First-principles data

When trigonal IrFeSrSe6 (space group P312) is calculated with HSE06 hybrid DFT (remark: doubtful), the unit-cell volume (Z = 1) is 215.3 Å³ and the volume per atom is 23.93 Å³.
When Ta5N6 (space group P63/mcm) is calculated with MACE-MPA-0 (machine-learned potential), the unit-cell volume is 246.4 Å³ and the number of formula units Z is 2.
When monoclinic PtMnLi2O4 (space group P2/c) is calculated with PBE+U, the unit-cell volume is 164.2 Å³ and the number of formula units Z is 2.
We ran DFT (PBE) on orthorhombic FeLaO4 (space group Cmc2_1) and found that its unit-cell volume (Z = 4) is 289.7 Å³ and its volume per atom is 12.07 Å³.
When orthorhombic ordered Cd0.5Zn0.5S0.25Te0.75 (space group Amm2) is calculated with r2SCAN meta-GGA, the unit-cell volume is 468.3 Å³, the number of atoms in the cell is 16 and the volume per atom is 29.27 Å³.
We ran r2SCAN+rVV10 on orthorhombic InYbCaSe4 (space group Pnma) and found that its unit-cell volume is 806.7 Å³ and its number of formula units Z is 4.
We ran HSE06 hybrid DFT on Rb2AgAuH6 (space group I4/mmm) and found that its unit-cell volume is 342.2 Å³ and its number of atoms in the cell is 20.
We ran DFT-LDA on monoclinic La2Sr2O2S3 (space group C2/m) and found that its unit-cell volume is 429.8 Å³ and its number of formula units Z is 2.
We ran RPBE on fcc Pt and found that its unit-cell volume is 63.38 Å³, its number of atoms in the cell is 4 and its volume per atom is 15.85 Å³.
When orthorhombic Ag4La3Si4 (space group Immm) is calculated with r2SCAN meta-GGA, the unit-cell volume (Z = 2) is 483.6 Å³.
We ran PET-OMAD-S (machine-learned potential) on wurtzite ZnS (space group P63mc) and found that its unit-cell volume (Z = 2) is 76.90 Å³.
We ran r2SCAN meta-GGA on cubic RhS2 (space group Pa-3) and found that its unit-cell volume (Z = 4) is 189.0 Å³.
We ran EAM (force field) on rhombohedral Al4AgCo2 (space group R-3m) (remark: doubtful: it relaxed to a cell whose proportions differ from the given one's by over 8%) and found that its unit-cell volume (hexagonal axes) is 316.1 Å³ and its number of atoms in the cell is 21.
We ran DFT (PBEsol) on monoclinic AlAu2Ag2 (space group C2/m) and found that its unit-cell volume is 163.8 Å³ and its number of formula units Z is 2.
When Ca5(BO3)3F (space group Cm) is calculated with r2SCAN0, the unit-cell volume is 447.8 Å³, the number of formula units Z is 2 and the volume per atom is 12.44 Å³.
We ran PET-OMAD-S (machine-learned potential) on orthorhombic AuIrGe2 (space group Pmn2_1) and found that its unit-cell volume (8 atoms) is 131.8 Å³ and its volume per atom is 16.47 Å³.
We ran optPBE-vdW on monoclinic BiSeI (space group P2_1/m) and found that its unit-cell volume is 226.5 Å³, its number of formula units Z is 2 and its volume per atom is 37.75 Å³.
We ran DFT (PBEsol) on triclinic Ga4Se3S5 (space group P1) and found that its unit-cell volume is 269.5 Å³, its number of formula units Z is 1 and its volume per atom is 22.46 Å³.
We ran CHGNet 0.3.0 (machine-learned potential) on monoclinic Co2Mn13 (space group C2/m) and found that its unit-cell volume (Z = 2) is 319.6 Å³.
When 2H-WSe2 (space group P6_3/mmc) is calculated with optB88-vdW, the unit-cell volume (6 atoms) is 128.7 Å³.
We ran r2SCAN meta-GGA on monoclinic AuRbF4 (space group C2/m) and found that its unit-cell volume (12 atoms) is 238.7 Å³.
We ran r2SCAN+rVV10 on cubic PbSrCs2 (space group Fm-3m) and found that its unit-cell volume (16 atoms) is 793.1 Å³.
We ran SevenNet-0 (machine-learned potential) on TaNb2N3 (space group P-3m1) and found that its unit-cell volume is 67.30 Å³ and its number of formula units Z is 1.
We ran HSEsol on cubic SnTlCsBr6 (space group F-43m) and found that its unit-cell volume is 1193 Å³ and its number of atoms in the cell is 36.
When Sr2Ca2I3Br5 (space group Cm) is calculated with r2SCAN+D3(BJ), the unit-cell volume is 926.3 Å³ and the number of atoms in the cell is 24.
We ran HSE06 hybrid DFT on orthorhombic CoRu2Mo (space group Pmm2) and found that its unit-cell volume (Z = 2) is 103.2 Å³.
When hexagonal VB2 is calculated with vdW-DF-cx, the unit-cell volume (Z = 1) is 23.43 Å³.
We ran RPBE on hexagonal Ti4AlN3 (space group P6_3/mmc) and found that its unit-cell volume is 185.6 Å³, its number of atoms in the cell is 16 and its volume per atom is 11.60 Å³.
When hexagonal Ge2Sb2Te5 (space group P-3m1) is calculated with r2SCAN+rVV10, the unit-cell volume is 270.3 Å³ and the number of formula units Z is 1.
When monoclinic Sb4As2Te3 (space group Cm) is calculated with r2SCAN+rVV10, the unit-cell volume is 1063 Å³ and the number of atoms in the cell is 36.
We ran PET-OMAD-S+D3(BJ) (machine-learned potential) on tetragonal Zn2Hg2BeSe5 (space group I-4m2) and found that its unit-cell volume is 454.2 Å³ and its number of formula units Z is 2.
We ran PET-MAD-S 1.6 (machine-learned potential) on rhombohedral Ga6PAs5 (space group R3) and found that its unit-cell volume (hexagonal axes, 36 atoms) is 805.6 Å³.